DFT results

Within DFT-r2SCAN, Li$_{3}$Ta$_{12}$O$_{31}$ (Pm) is found to have a convex hull distance ΔE$_{hull}$ of 61 meV/atom, an atomisation energy per atom of 7.07 eV per atom, a DOS at E$_{F}$ of 0.009 per eV per atom, a bare linear specific-heat coefficient γ$_{b}$ of 0.9 mJ/(mol K²), a theoretical density of 7.60 g/cc and a formation energy with SOC of -2.974 eV per atom.

Within DFT-r2SCAN, Mn$_{2}$NiRhN (P4/mmm) is found to have a convex hull distance ΔE$_{hull}$ of 30 meV/atom, an atomisation energy per atom of 4.64 eV per atom, a DOS at E$_{F}$ of 0.44 per eV per atom, a bare linear specific-heat coefficient γ$_{b}$ of 5.20 mJ/(mol K²) and a theoretical density of 8.22 g/cc.

BaSrNiGa (R3m) was studied in r²SCAN+rVV10, where its convex hull distance ΔE$_{hull}$ equals 61 meV/atom, its atomisation energy per atom equals 3.27 eV per atom, its DOS at E$_{F}$ equals 1.17 per eV per atom, its bare linear specific-heat coefficient γ$_{b}$ equals 11.04 mJ/(mol K²) and its theoretical density equals 4.39 g/cc.

Zr3C2N (I4/mmm) was studied in DFT-r2SCAN, where its convex hull distance ΔE$_{hull}$ equals 13 meV/atom, its atomisation energy per atom equals 7.54 eV per atom, its DOS at E$_{F}$ equals 0.20 per eV per atom, its bare linear specific-heat coefficient γ$_{b}$ equals 2.88 mJ/(mol K²) and its theoretical density equals 6.77 g/cc.

Ni$_{3}$Pt$_{4}$Cu (P4/mmm) (+3% strain along [001], no Poisson relaxation) was studied in PBEsol+DMFT, where its electronic specific heat coefficient C$_{el}$/T equals 57.592 mJ/(mol K²).

Within r²SCAN+rVV10, Sr$_{2}$CaP$_{2}$ (Cmc2$_{1}$) is found to have a phonon contribution to the entropy (T = 50 K) of 20.5 J/(mol K), a phonon contribution to the entropy (T = 100 K) of 61.5 J/(mol K), a phonon contribution to the entropy (T = 200 K) of 128.5 J/(mol K), a phonon contribution to the entropy (T = 298 K) of 174.0 J/(mol K), a phonon contribution to the entropy (T = 600 K) of 258.5 J/(mol K) and a phonon contribution to the entropy (T = 1000 K) of 321.5 J/(mol K).

Within DFT-r2SCAN, NbRhAl (P6$_{3}$/mmc) is found to have a convex hull distance ΔE$_{hull}$ of 91 meV/atom, an atomisation energy per atom of 5.85 eV per atom, a DOS at E$_{F}$ of 0.42 per eV per atom, a bare linear specific-heat coefficient γ$_{b}$ of 3.00 mJ/(mol K²) and a theoretical density of 8.12 g/cc.

Within DFT-r2SCAN, SrCu2OSe (Cmcm) is found to have a convex hull distance ΔE$_{hull}$ of 92 meV/atom, an atomisation energy per atom of 4.23 eV per atom, a DOS at E$_{F}$ of 0.004 per eV per atom, a bare linear specific-heat coefficient γ$_{b}$ of 0.05 mJ/(mol K²) and a theoretical density of 6.42 g/cc.